Computed values

hybrid DFT (HSE06) predicts that Ti2HfIr2CoAlGa in I212121 has a unit cell volume of 471.9 Å³ and a number of formula units Z of 4.

MACE-MPA-0 (machine-learned potential) predicts that cubic Cr<sub>11</sub>Si<sub>5</sub> in Pm-3m has a unit cell volume (16 atoms) of 183.1 Å³.

hybrid DFT (HSE06) predicts that monoclinic Rb<sub>2</sub>Pt<sub>4</sub>SeS<sub>5</sub> in Cm has a unit cell volume of 601.8 Å³ and a number of formula units Z of 2.

PET-OMat-S (machine-learned potential) predicts that tetragonal K<sub>2</sub>PbSnI<sub>6</sub> in P4/mmm has a unit cell volume (10 atoms) of 502.1 Å³.

PET-OMat-S (machine-learned potential) gives NiCuZn2 in Pmmm a unit cell volume of 49.87 Å³ and a number of atoms in the cell of 4.

DFT (r2SCAN) gives rhombohedral NaY<sub>11</sub>C<sub>6</sub> in R-3m a unit cell volume (hexagonal axes, Z = 3) of 1264 Å³.

DFT (r2SCAN) predicts that Ti4TaCo3 in P4/mmm has a unit cell volume (Z = 1) of 112.1 Å³.

hybrid DFT (HSE06) predicts that hexagonal Mg<sub>4</sub>Nb<sub>2</sub>Se<sub>9</sub> in P6<sub>3</sub>/m has a unit cell volume (Z = 2) of 711.4 Å³.

DFT (r2SCAN) predicts that AgAlPt2F12 in P-1, #2 has a unit cell volume (Z = 1) of 209.2 Å³.

DFT (r2SCAN) gives CsLi2SeCl in I4mm a unit cell volume (Z = 2) of 257.0 Å³.

DFT (r2SCAN) predicts that NaLiInBi in P4/nmm has a unit cell volume of 199.6 Å³ and a number of formula units Z of 2.

DFT (r2SCAN) predicts that BaIr2As2 in I4/mmm has a unit cell volume of 215.0 Å³ and a number of atoms in the cell of 10.

PET-OMAD-S+D3(BJ) (machine-learned potential) predicts that tetragonal niobium phosphide in I4<sub>1</sub>md has a unit cell volume of 120.2 Å³ and a number of formula units Z of 4.

hybrid DFT (HSE06) gives tetragonal Sb<sub>2</sub>CrO<sub>2</sub>Se<sub>3</sub> in I4/mmm a unit cell volume of 283.4 Å³ and a number of formula units Z of 2.

DFT (r2SCAN) predicts that tetragonal BaAg<sub>2</sub>Hg<sub>2</sub>O<sub>4</sub> in P4/nbm has a unit cell volume of 329.9 Å³ and a number of atoms in the cell of 18.

SevenNet-0 (machine-learned potential) gives NaCl-type mercuric selenide a unit cell volume (Z = 4) of 197.9 Å³.